Calculated properties

- YCoAl in Pnma: r²SCAN worst-axis resistivity scaling figure of merit ρ0 × λ 78.6 ×10⁻¹⁶ Ω m²